Task: estimate the r2SCAN meta-GGA result for a Zr2Cu/InGaAs2 (110) Schottky contact.
Answer: interface energy -1.35 J m-2

Q: What does r2SCAN meta-GGA give for orthorhombic PbPt2O6 (Pbcn)?
A: The modulus of elasticity in shear is 74 GPa and the modulus of elasticity is 197 GPa.

Task: estimate the r2SCAN meta-GGA result for CaMgO2 (Pnma).
Answer: energy above the convex hull 102 meV per atom, cohesive energy of the solid 5.36 eV per atom and ρ_calc 3.40 g/cm^3

Q: What does r2SCAN meta-GGA give for orthorhombic WFe5Pt6 (Cmmm)?
A: The DOS at the Fermi level is 0.54 per eV per atom.

Q: What does r2SCAN meta-GGA give for BaAu2Zn2 (P4/nmm)?
A: The Re εr at 633 nm wavelength is -9.4 and the imaginary part of the dielectric constant at a wavelength of 633 nm is 15.

Q: What does r2SCAN + spin-orbit coupling give for hole transport in triclinic Tl2GeS3 (P-1)?
A: The 600 K Seebeck coefficient when doped to 1e+18 carriers per cubic centimeter is 664 μV/K, the 600 K Seebeck coefficient when doped to 1e+19 carriers per cubic centimeter is 466 μV/K, the 600 K Seebeck coefficient when doped to 1e+20 carriers per cubic centimeter is 273 μV/K and the 600 K Seebeck coefficient when doped to 1e+21 carriers per cubic centimeter is 104 μV/K.

Q: What does r2SCAN+rVV10 give for trigonal RbCdSbBr6 (P312)?
A: The conduction-band density-of-states effective mass is 1.7 mₑ, the effective conduction band density of states (300 K) is 5.5e+19 per cm³, the spacing of the two lowest CBs is 0.35 eV, the hole effective mass mp* is 9.7 mₑ, the m*_DOS,h is 11 mₑ and the Nv at 300 K is 9.2e+20 per cm³.

Q: What does r2SCAN + spin-orbit coupling give for C3H5N2NaO4S (P21/c)?
A: The spin splitting of the valence band is 0.00 meV, the coefficient α of the SOC-induced valence-band spin splitting is 0.00 eV Å, the conduction-electron spin splitting is 0.00 meV and the conduction-band spin-splitting constant α is 0.00 eV Å.

Task: estimate the r2SCAN meta-GGA result for Ba3Sr8Ca (P-31m).
Answer: electron occupation of the 5p subshell per barium atom 6.0 and barycentre of the filled part of the Ba 5p band referenced to the Fermi energy -14.62 eV

Q: What does r2SCAN meta-GGA give for a (110) slab of tetragonal Ta4CoP (P4/mcc) (a half-occupied layer of Ta termination above CoP)?
A: The work function is 4.04 eV.

Task: estimate the r2SCAN+rVV10 result for trigonal LiTlHfCl6 (P-31c).
Answer: electron occupation of the 6s subshell per thallium atom 2.0, DOS-weighted average of E − E_VBM over occupied Tl 6s states -2.81 eV, electron occupation of the 6p subshell per thallium atom 0.7, electron occupation of the 5d subshell per hafnium atom 2.4, electron occupation of the 3p subshell per chlorine atom 5.4 and DOS-weighted average of E − E_VBM over occupied Cl 3p states -2.15 eV

Q: What does HSE06 hybrid DFT give for a-Si–La–O (27.9 at.% Si, 6.5 at.% La and 65.6 at.% O) (remark: a learned potential made the glass)?
A: The calculated Eg (with band tails) is 5.842 eV.

Task: estimate the HSE06 hybrid DFT result for orthorhombic MgAlO(PO4) (Pnnm).
Answer: calculated Eg^dir 6.11 eV

Task: estimate the r2SCAN meta-GGA result for electron self-trapping in monoclinic TmMoO4F (C2/m).
Answer: polaron binding energy 0.98 eV, energy level below the conduction band minimum 2.35 eV, distortion energy E_dist 1.37 eV and hopping activation energy Ea 0.55 eV

Q: What does r2SCAN meta-GGA give for tetragonal Ir4CuAl5 (P4/mmm)?
A: The bandwidth of hyperbolic dispersion is 0.00 eV and the avg. Im ε_inter for λ from 800 to 2500 nm is 32.

Q: What does HSE06 hybrid DFT give for Te on Al's site in AuAlTe2 (Ibam)?
A: The ε(1+/0) − Ev is 0.46 eV, the Ec − ε(1+/0) is 0.94 eV, the ε(0/1-) − Ev is 0.82 eV and the Ec − ε(0/1-) is 0.58 eV.

Task: estimate the r2SCAN meta-GGA result for monoclinic Nd(OH)2Cl (neodymium dihydroxychloride) (P2_1/m).
Answer: me* 0.96 mₑ

Q: What does HSE06 hybrid DFT give for GaF3 (R-3c) (on the r2SCAN structure)?
A: The calculated Eg^dir is 7.77 eV.
When it is measured, the band gap is 9.6 eV (rhombohedral).

Q: What does r2SCAN meta-GGA give for monoclinic Ti7Zn3 (C2/m) (remark: metallic, and in good metals electrons carry most of the heat)?
A: The B/G ratio is 1.99, the vl is 5.62 km s⁻¹, the shear sound velocity is 3.08 km s⁻¹, the Debye-averaged speed of sound is 3.44 km s⁻¹, the characteristic Debye temperature Θ is 405 K and the κph,min is 1.0 W m-1 K-1.

Task: estimate the r2SCAN+U+rVV10 result for NiS2O6 (R3).
Answer: E_exfol 15.6 meV/Å², exfoliation energy E_exf 36 meV per atom, monolayer IP 8.62 eV and electron affinity of an isolated layer 4.74 eV

Task: estimate the r2SCAN meta-GGA result for monoclinic FrCr5S8 (C2/m).
Answer: formation enthalpy -1.14 eV per atom

Q: What does r2SCAN+rVV10 with HSE06 band edges give for a PdGa (110) contact on AgInSe2 (110) (remark: this method failed a lab check: a barrier's change between two metals on one substrate)?
A: The n-SBH is 0.03 eV and the p-SBH is 0.85 eV.

Q: What does r2SCAN+U give for Sr4Mn3O10 (Cmce)?
A: The B/G ratio is 1.91, the vl is 6.14 km s⁻¹, the shear sound velocity is 3.41 km s⁻¹, the Debye-averaged speed of sound is 3.80 km s⁻¹, the characteristic Debye temperature Θ is 486 K and the κph,min is 1.3 W m-1 K-1.

Task: estimate the r2SCAN+rVV10 result for a Cd (0001)/baddeleyite-structured ZrO2 (111) stack.
Answer: equilibrium interface separation deq 2.32 Å

Task: estimate the r2SCAN meta-GGA result for orthorhombic MoRe5B2 (Amm2).
Answer: calculated Eg 0.00 eV

Q: What does r2SCAN meta-GGA give for CrTi6S12 (C2/m)?
A: The partial DOS of Cr 3d states at EF per eV and Cr atom is 0.58, the partial DOS of Ti 3d states at EF per eV and Ti atom is 0.80 and the partial DOS of S 3p states at EF per eV and S atom is 0.087.

Task: estimate the r2SCAN+rVV10 result for monoclinic SrN2I2 (C2/m).
Answer: formation enthalpy -1.16 eV per atom

Q: What does r2SCAN meta-GGA give for B2 iron rhodium?
A: The vibrational Helmholtz free energy at 50 K is 33 meV per atom, the vibrational Helmholtz free energy at 100 K is 31 meV per atom, the vibrational Helmholtz free energy at 200 K is 15 meV per atom, the vibrational Helmholtz free energy at 298 K is -12 meV per atom, the vibrational Helmholtz free energy at 600 K is -137 meV per atom and the vibrational Helmholtz free energy at 1000 K is -361 meV per atom.

Q: What does r2SCAN meta-GGA give for Ti2V11Al3 (Pm-3m)?
A: The V/N is 14.7 Å3/atom.

Task: estimate the r2SCAN meta-GGA result for Rh3Ir5 (P4/mmm).
Answer: bulk modulus K 341 GPa

Q: What does r2SCAN meta-GGA give for tetragonal La5Ir3 (P4/ncc)?
A: The modulus of elasticity in shear is 13.7 GPa, the modulus of elasticity is 38.4 GPa, the Poisson's ratio σ is 0.40, the ρ_calc is 9.72 g/cm^3 and the B is 61.9 GPa.

Q: What does HSE06 hybrid DFT give for monoclinic Sr3W2O9 (C2/c)?
A: The calculated Eg is 4.32 eV.